Calculated properties

compound  space group  system  theory  remark  result
tetragonal Y2CoPt4Ge3  P-4m2  -  r2SCAN with spin–orbit coupling  -  spin-only saturation magnetization μ₀M_s 0.15 T
hexagonal Ti4AuInN2  P-6m2  -  r²SCAN  -  Ti 3d electron count per atom (filled states) 2.7; barycentre of the filled part of the Ti 3d band referenced to the Fermi energy -2.55 eV; Au 5d electron count per atom (filled states) 9.6; barycentre of the filled part of the Au 5d band referenced to the Fermi energy -4.84 eV; In 5s electron count per atom (filled states) 1.1; barycentre of the filled part of the In 5s band referenced to the Fermi energy -5.96 eV
rhombohedral Sr2NBr  R-3m  valence-band holes  r2SCAN with spin–orbit coupling  The holes are so heavy that they may hop rather than move in bands, which the calculation assumes  S at carrier concentration 1e+18 cm⁻³ and T = 300 K 869 uV/K; S at carrier concentration 1e+19 cm⁻³ and T = 300 K 671 uV/K; S at carrier concentration 1e+20 cm⁻³ and T = 300 K 474 uV/K; S at carrier concentration 1e+21 cm⁻³ and T = 300 K 282 uV/K
orthorhombic Rb2TlCl3  Immm  -  r2SCAN+rVV10  -  Tl–Cl nearest-neighbor distance 3.21 Å; Rb–Cl nearest-neighbor distance 3.24 Å
monoclinic ZrSnS2Te2  Pm  2D slab, 2 layers thick  r2SCAN+D3(BJ)  doubtful  cleaving energy 0.34 J/m2
tetragonal MgLa2Ir3Ga4  P-4m2  -  r²SCAN  -  mean atomic volume 19.6 Å³/atom
orthorhombic Ba3Pt2Zn  Pnma  -  r²SCAN  -  intraband plasma frequency 1.52 eV; Fermi velocity v_F (rms) 2.41 ×10⁵ m/s; λ × ρ_0 56.7 ×10⁻¹⁶ Ω m²; minimum unscreened plasma frequency 1.19 eV; ħω_p (max) 1.88 eV; ρλ along the most favorable axis 40.2 ×10⁻¹⁶ Ω m²
Tl2MoO4  C2  -  r²SCAN  signs depend on the cell's orientation  linear electro-optic coefficient r61 -3.05 pm/V; linear electro-optic coefficient r22 1.68 pm/V; linear electro-optic coefficient r32 1.24 pm/V; linear electro-optic coefficient r43 -0.92 pm/V; linear electro-optic coefficient r12 -0.91 pm/V; linear electro-optic coefficient r63 -0.79 pm/V